Simulation summary

Dy3Y2S7 (C2/m, No. 12) was studied in DFT (r2SCAN), where its unit cell volume equals 547.0 Å³ and its number of formula units Z equals 2. Within DFT (r2SCAN), Ba3O2(O2) (Cmcm, No. 63) is found to have a unit cell volume of 558.0 Å³ and a number of atoms in the cell of 28. o-hafnia (Pca21, No. 29) was studied in PET-MAD-S 1.6 (machine-learned potential), where its unit cell volume (Z = 4) equals 133.7 Å³. LaThPbAs (P4/nmm, No. 129) was studied in DFT (r2SCAN), where its unit cell volume (8 atoms) equals 255.7 Å³. Within DFT-PBEsol, Au4InSb3O8 (R-3m) is found to have a unit cell volume (hexagonal axes) of 785.6 Å³ and a number of atoms in the cell of 48. Within optB88-vdW, CuBiTeCl2 (Cmcm, No. 63) is found to have a unit cell volume of 533.8 Å³, a number of atoms in the cell of 20 and a volume per atom of 26.69 Å³. MnZr3O4F6 (Fm-3m) was studied in PBE+U, where its unit cell volume equals 1281 Å³ and its number of formula units Z equals 8. Within PET-OMat-S (machine-learned potential), Co2NiCu2 (P3m1, No. 156) is found to have a unit cell volume (Z = 2) of 112.0 Å³. Bi2Ge3Se6 (R3m) was studied in optB86b-vdW, where its unit cell volume (hexagonal axes) equals 845.1 Å³ and its number of atoms in the cell equals 33. Cd4OTe3 (I-42m, No. 121) was studied in r2SCAN+rVV10, where its unit cell volume equals 459.2 Å³ and its number of formula units Z equals 2. Within DFT (r2SCAN), V6O13 (C2/m) is found to have a unit cell volume (Z = 2) of 431.7 Å³. Within DFT (r2SCAN), La2Au2Zn (C2/m, No. 12) is found to have a unit cell volume of 499.4 Å³ and a number of formula units Z of 4.